Crystal	Symmetry	Method	Result
Pt$_4$SrB$_4$	I4/m	r2SCAN	unit-cell volume (Z = 2) 248.6 Å³
ZrNTe	P4/nmm	r²SCAN+rVV10	unit-cell volume 131.7 Å³; number of atoms in the cell 6
AlCoRuV	P4mm	r2SCAN	volume of the unit cell 50.33 Å³; number of formula units Z 1
ZnKAs	P$\bar{6}$m2	r2SCAN	unit cell volume 79.17 Å³; number of formula units Z 1; volume per atom 26.39 Å³
BSeCl	Amm2	r²SCAN+rVV10	unit-cell volume (Z = 2) 144.2 Å³
ScBi2FeO6	R3	SevenNet-l3i5 (machine-learned potential)	unit cell volume (hexagonal axes) 403.4 Å³; number of formula units Z 3; volume per atom 13.45 Å³
B$_4$SbAs$_2$P	P$\bar{4}$2m	LDA	cell volume 109.7 Å³; number of atoms in the cell 8; volume per atom 13.71 Å³
Zr$_2$HfSe$_3$Te$_3$	P3m1	r²SCAN+D3(BJ)	volume of the conventional unit cell 252.1 Å³; number of formula units Z 1
PtZrS$_4$	P2/m	PET-OMAD-S+D3(BJ) (machine-learned potential)	volume of the conventional unit cell 110.1 Å³; number of atoms in the cell 6
NbRh	Pmma	r2SCAN	volume of the conventional unit cell 62.91 Å³; number of formula units Z 2
Mg$_2$GeO$_4$	Cmc2$_1$	PBEsol	unit cell volume (Z = 4) 264.0 Å³
TaSiC2	P3m1	PBE	unit cell volume 198.7 Å³; number of atoms in the cell 16
Sn2SiC	Pmn21	PET-OMat-S (machine-learned potential)	unit cell volume (8 atoms) 154.9 Å³; volume per atom 19.36 Å³
MoULi$_2$O$_6$	P1	r²SCAN+U	cell volume V (10 atoms) 113.9 Å³; volume per atom 11.39 Å³
Os$_2$CoB$_2$	P4/mbm	r2SCAN	volume of the conventional unit cell 97.40 Å³; number of formula units Z 2
C15 Co$_2$Ti	-	PBEsol	unit cell volume 281.0 Å³; number of formula units Z 8